When MnSnGeO6 (P42nm) is calculated with r2SCAN+U, the total spin moment per formula unit is 3.00 μB. We ran DFT-LDA on CaMn2Si2N (I4/mmm) (remark: not the ground state) and found that its total spin moment per formula unit is 2.15 μB.